Q: What does r²SCAN+U give for ZnGaVO4 (C2/m)?
A: The energy above the ground-state hull is 16 meV atom⁻¹ and the crystal density is 5.63 g/cm3.

Task: estimate the r2SCAN meta-GGA result for neutral v_Sr in Sr₄RuO₆ (strontium ruthenium oxide) (R3̄c) (site 6a at 0 0 0.25, Sr-rich).
Answer: defect formation energy (no ionic relaxation) 5.17 eV and change in total magnetic moment 0.0 Bohr magnetons

Task: estimate the SevenNet-0+D3(BJ) (machine-learned potential) result for C₁₀H₂F₂O₂S₂ (C2/c).
Answer: heat of formation -0.28 eV atom⁻¹

Task: estimate the r²SCAN+rVV10 with HSE06 band edges result for CdZnTe₂(001) [P4̄m2] [zincblende (100)] covered by GaO₂H(100) [Pnma].
Answer: valence-band edge of the film above that of the substrate -4.14 eV and conduction-band edge of the film above that of the substrate -0.14 eV

Q: What does r²SCAN with HSE06 band edges give for Sr_Zr in zirconium oxide (ZrO₂) (P4₂/nmc) (in the growth that favours it most) (remark: further charges may be stable)?
A: The defect formation energy ΔH_D,q (q = -2, E_F = E_V) is 6.94 eV.

Task: estimate the r2SCAN meta-GGA result for Sc₅Ni₄Ge₆ (scandium nickel germanide) (Immm).
Answer: N(E_F) 0.29 per eV per atom

Q: What does r2SCAN meta-GGA give for TlScS₂ (thallium scandium sulfide) (P6₃/mmc)?
A: The electronic dielectric constant is 7.89, the ionic permittivity is 20.0, the refractive index n is 2.81, the birefringence δ is 0.142, the reflectivity below the band gap is 0.226 and the electronic polarisability is 15.4 Å³ per formula unit.

Q: What does vdW-DF-C09 give for MgHg₂ZnTe₄ (magnesium mercury zinc telluride) (I4̄)?
A: The elastic stiffness c13 is 43.14 GPa, the elastic stiffness c33 is 60.23 GPa, the elastic stiffness c44 is 18.55 GPa, the VRH Poisson's ratio is 0.376, the polycrystalline longitudinal sound velocity is 3.226 km s⁻¹ and the polycrystalline shear wave velocity is 1.440 km s⁻¹.

Task: estimate the r2SCAN meta-GGA result for BaAl2GeS6 (P1).
Answer: electron polaron coupling constant α 3.91, polaron binding energy for electrons 90 meV, electron effective mass including polaronic renormalisation 3.4 m0, Fröhlich α (holes) 4.22, polaronic binding energy of a hole 97 meV and effective mass of the hole polaron 4.5 m0

Q: What does DFT (PBEsol) give for O1 S1 Sc2 (R3̄m)?
A: The electronic DOS in a window of about ±0.2 eV centered on the Fermi energy is 0.229 states/eV per atom, the mean magnitude of the group velocity on the Fermi surface is 2.842 10⁵ m/s, the VRH shear modulus G is 86.29 GPa, the Young's modulus E in the Hill approximation is 214.4 GPa, the elastic stiffness c11 is 248.1 GPa and the elastic stiffness c12 is 79.06 GPa.

Q: What does r2SCAN meta-GGA give for a (112) slab of TiMo₇ intermetallic (P4/mmm)?
A: The surface energy σ is 2.97 J/m^2.

Q: What does DFT (PBEsol) give for O1 Se3 Te1 (P1) (-1% biaxial strain in the (010) plane)?
A: The frequency of the lowest Γ-point optical mode (negative values denote imaginary frequencies) is 36.14 cm-1.

Task: estimate the r2SCAN meta-GGA result for Y₃Rh₂Ga₄ intermetallic (C2/m).
Answer: elastic stiffness constant C44 48.6 GPa, elastic stiffness constant C55 42.2 GPa, elastic stiffness constant C66 47.8 GPa, elastic stiffness constant C15 -19.5 GPa, elastic stiffness constant C25 -8.0 GPa and elastic stiffness constant C35 -16.2 GPa

Task: estimate the CCSD(T) embedded in RPA+ result for H diffusion via vacancies in rock-salt lithium hydride (q = +1).
Answer: migration energy for a single jump over the shortest distance (2.83 Å) 0.57 eV

Task: estimate the r²SCAN+rVV10 result for In₂O₃-GeO₂-SiO₂ glass (molar ratio 34.2:34.9:30.9) (remark: a learned potential made the glass).
Answer: harmonic phonon specific heat at 500 K 0.529 J g⁻¹ K⁻¹ and harmonic phonon specific heat at 600 K 0.551 J g⁻¹ K⁻¹

Task: estimate the r2SCAN meta-GGA result for Mg₆PdZn intermetallic (I4/mmm).
Answer: mean atoms-in-molecules (AIM) basin volume for Mg 13.8 Å³, mean atoms-in-molecules (AIM) basin volume for Pd 41.1 Å³ and mean atoms-in-molecules (AIM) basin volume for Zn 30.6 Å³